r2SCAN+rVV10 predicts that ScSeI in P3m1 has a density of 4.69 g/cm³, an energy above competing phases of 39 meV/atom and a cohesive energy of 4.49 eV/atom.
r2SCAN+rVV10 predicts that ThSiTe in I4/mmm has a density of 8.08 g/cm³, an energy above competing phases of 30 meV/atom, a cohesive energy of 5.58 eV/atom and a states at Fermi level of 0.20 per eV per atom. In experiments on ThSiTe (tetragonal, P4/nmm), the density is 7.97 g/cm³ (powder, directly measured).
r2SCAN+U+rVV10 predicts that manganese(III) fluoride in R-3 has a density of 3.76 g/cm³ and an energy above competing phases of 22 meV/atom. When MnF3 (triclinic, distorted rhombohedral, P-1) is measured, the density is 3.66 g/cm³ (powder, X-ray diffraction).
r2SCAN+rVV10 predicts that NaGe3TaO9 in P-6c2 has a density of 4.59 g/cm³ and a cohesive energy of 5.55 eV/atom.
r2SCAN meta-GGA predicts that α-tin selenide has a density of 5.57 g/cm³, an energy above competing phases of 28 meV/atom and a cohesive energy of 3.32 eV/atom. In the lab, it shows a density of 6.18 g/cm³ (orthorhombic) and a cohesive energy of 619 kJ/mol (heats of formation).
DFT (PBE) predicts that ScTcB2 in Amm2 has a density of 6.20 g/cm³, an energy above competing phases of -3 meV/atom, a cohesive energy of 6.54 eV/atom and a states at Fermi level of 0.02 per eV per atom.
r2SCAN meta-GGA predicts that K2LiFeO4 in C2 has a density of 2.93 g/cm³, an energy above competing phases of 42 meV/atom and a cohesive energy of 4.08 eV/atom.
r2SCAN meta-GGA predicts that Sr2CrRuO6 in R-3 has a density of 5.91 g/cm³ and a cohesive energy of 5.41 eV/atom.